Calculated properties

## Rb2Li14Hf3O14 in #71
r²SCAN results
a-axis hole effective mass: 1.2 m₀
effective mass of holes in the b direction: 8.0 m₀
c-axis hole effective mass: 17 m₀

## FeGa in #221
SevenNet-0 (machine-learned potential) results
longitudinal sound velocity vl (polycrystalline): 4.384 km/s
polycrystalline transverse sound velocity: 2.113 km/s
Debye temperature from elastic wave velocities: 306.6 K

## Al2SeS2 in C2/m
r²SCAN results
r2SCAN Eg w/o SOC: 2.48 eV

## R-3 ZnPtF6(01-12) on R-3 ZnPdF6(01-12)
r2SCAN+rVV10 with HSE06 band edges results
valence band discontinuity ΔEv (positive if higher in ZnPtF6): 0.814 eV
conduction band discontinuity ΔEc (positive if higher in ZnPtF6): 1.18 eV

## V5W(PO4)6 in #1
r2SCAN+U shifted to the HSE06 gap results
refractive index extrapolated to infinite wavelength: 1.85
high-frequency dielectric constant: 3.41
589 nm refractive index: 1.88
Δn(λ → ∞): 0.062
optical birefringence at 589 nm: 0.163
absorption threshold for vertical transitions at α = 1 μm⁻¹: 1.63 eV

## BaZn(BO3)F in #174, substitutional Fe on the Zn site (FeZn)
r2SCAN with HSE06 band edges results
no. of unpaired electrons for defect charge +1: 5
no. of unpaired electrons for defect charge 0: 4

## La2NiCoO6 in #14
r2SCAN+U results
K0: 166 GPa

## La2NiGaSi2 in #44
r²SCAN results
unscreened plasma energy of the conduction electrons: 2.73 eV
minimum Drude plasma frequency over polarization directions: 2.36 eV
lowest volume plasmon energy Ep: 13.72 eV
solar-weighted absorptance of an optically thick sample: 51 %
visible light transmittance of a 10 nm film: 27 %
width of the hyperbolic region: 0.00 eV

## Ag3CuIn4Te8 in #81
r2SCAN+SOC results
remark: The undoped crystal's own electrons and holes change the coefficient by 10 μV/K or more up to 10¹⁸ per cm³ at 600 K and up to 10¹⁹ at 900 K, and the second set's often at heavier doping and lower temperature too. Those values, of which some even have their sign reversed, hang on the gap, and on giving electrons and holes the same relaxation time. r2SCAN usually makes a gap too narrow. HSE06 gives these bands a gap of 0.77 eV
intrinsic conductivity normalised by the relaxation time τ at 300 K: 0.0013 ×10¹⁸ per Ω m s
intrinsic conductivity normalised by the relaxation time τ at 600 K: 0.096 ×10¹⁸ per Ω m s
intrinsic conductivity normalised by the relaxation time τ at 900 K: 0.48 ×10¹⁸ per Ω m s

## MoPt14Cu in #123
r²SCAN results
density of states at the Fermi level with spin-orbit coupling: 1.10 per eV per atom

## Y4P2SeS in #10
r²SCAN results
elastic tensor component C44: 74.5 GPa
elastic tensor component C55: 73.9 GPa
elastic tensor component C66: 61.0 GPa
elastic tensor component C15: -21.8 GPa
elastic tensor component C25: 22.1 GPa
elastic tensor component C35: 0.6 GPa

## C16H17ClO in P-1
r2SCAN+rVV10 shifted to the HSE06 gap results
refractive index n at 35° from [010] (λ = 589 nm): 1.60
refractive index (589 nm, 40° from c): 1.82
n (λ = 589 nm, E at 48° to a): 2.04

## NbRuPd in #12
r²SCAN results
DOS at EF: 0.52 per eV per atom

## Ca3Pd4 in #148
r²SCAN results
imaginary part of the interband dielectric function at 0.5 eV: 72
imaginary part of the interband dielectric function at 0.75 eV: 42
imaginary part of the interband dielectric function at 1 eV: 25
imaginary part of the interband dielectric function at 1.25 eV: 19
imaginary part of the interband dielectric function at 1.5 eV: 15
imaginary part of the interband dielectric function at 2 eV: 8.4

## SrAlO(BO3) in #56
r²SCAN results
static dielectric constant ε0: 7.8

## Cs4Pr6OsI13 in C2/m
r2SCAN+rVV10 results
K0: 18 GPa